crystal & symmetry & method & result \\
\hline
V2W2Re & I4/mmm & r2SCAN & cell volume V 144.9 Å³; number of atoms in the cell 10; volume per atom 14.49 Å³ \\
WBrCl3 & P-1 & r2SCAN+U+rVV10 & unit-cell volume 259.0 Å³; number of atoms in the cell 10; volume per atom 25.90 Å³ \\
YInOSe2 & P4/nmm & r2SCAN & unit cell volume (Z = 2) 212.3 Å³ \\
hafnium carbide (HfC) & R3m & PET-MAD-S 1.6 (machine-learned potential) & conventional cell volume (hexagonal axes, Z = 33) 1044 Å³; volume per atom 15.81 Å³ \\
Ti3SnC & P4/mbm & r2SCAN & conventional cell volume 151.4 Å³; number of atoms in the cell 10; volume per atom 15.14 Å³ \\
Sc2Fe4O9 & P21/c & PBE+U & unit cell volume 360.0 Å³; number of formula units Z 2 \\
Pt5Al & P4/mmm & EAM (force field) & cell volume V (Z = 1) 90.67 Å³ \\
Hg5S2SeTe2 & R3m & Stillinger-Weber (force field) & volume of the conventional unit cell (hexagonal axes, 30 atoms) 865.1 Å³; volume per atom 28.84 Å³ \\
La2MgPt2Al3 & Cm & r2SCAN & unit cell volume (16 atoms) 348.8 Å³ \\
BaRh3Cu2 & P6/mmm & HSE06 & cell volume (6 atoms) 104.0 Å³ \\
BaCu2P2 & I4/mmm & PBEsol & cell volume V 184.3 Å³; number of formula units Z 2; volume per atom 18.43 Å³ \\
delta-tungsten mononitride & P-6m2 & r2SCAN & conventional cell volume (Z = 1) 20.36 Å³ \\
Zr2GaP & R-3m & OFR2 & unit cell volume (hexagonal axes, 12 atoms) 228.5 Å³ \\
cubic perovskite strontium titanate & - & MACE-MPA-0 (machine-learned potential) & volume of the conventional unit cell 61.32 Å³; number of atoms in the cell 5; volume per atom 12.26 Å³ \\
Lu2Sn2O7 & Fd-3m & MACE-MPA-0 (machine-learned potential) & cell volume V 1103 Å³; number of formula units Z 8 \\
Zr4ZnO2 & Cmcm & r2SCAN & unit cell volume (28 atoms) 432.9 Å³ \\
WGeSi & Fmm2 & PBE & unit cell volume 524.0 Å³; number of formula units Z 12 \\
MgNb2O5 & Cmcm & SevenNet-l3i5 (machine-learned potential) & unit cell volume (32 atoms) 406.2 Å³ \\
Ga2PSb & R3m & PET-MAD-S 1.6 (machine-learned potential) & volume of the unit cell (hexagonal axes) 293.3 Å³; number of atoms in the cell 12 \\
dichlorodifluoromethane (CCl2F2) & Fdd2 & r2SCAN+rVV10 & unit cell volume (Z = 8) 751.2 Å³ \\
CaLaCuSeS2 & Cmcm & r2SCAN & unit-cell volume 574.6 Å³; number of atoms in the cell 24; volume per atom 23.94 Å³ \\
TiMoCo10 & R-3 & PBEsol & unit cell volume (hexagonal axes, 36 atoms) 392.9 Å³ \\
BaAu2GeSe4 & I222 & PBEsol & unit cell volume 430.4 Å³; number of atoms in the cell 16; volume per atom 26.90 Å³ \\
Li2IrF & P63/mmc & r2SCAN+rVV10 & unit cell volume (8 atoms) 83.04 Å³ \\
In3AlN3As & Pmm2 & vdW-DF3-opt1 & volume of the unit cell (Z = 1) 135.4 Å³; volume per atom 16.93 Å³ \\
YSn2 & Cmmm & r2SCAN & volume of the conventional unit cell (12 atoms) 316.2 Å³; volume per atom 26.35 Å³ \\
ordered Hf0.5Ti0.5Si & Cmmm & PBE & volume of the unit cell 129.7 Å³; number of atoms in the cell 8 \\
moncheite (platinum ditelluride) & - & r2SCAN+rVV10 & unit cell volume (Z = 1) 74.97 Å³ \\
ordered Sn0.5Si0.5O2 & P2221 & rigid-ion Morse (force field) & conventional cell volume (12 atoms) 265.5 Å³ \\
Pd3CoAg2 & P4/mmm & r2SCAN & conventional cell volume (6 atoms) 90.88 Å³ \\
D023 Pd3Tl & - & MS2 & cell volume (16 atoms) 258.7 Å³ \\
tripotassium phosphate (K3PO4) & Pnma & r2SCAN & unit-cell volume 536.0 Å³; number of atoms in the cell 32 \\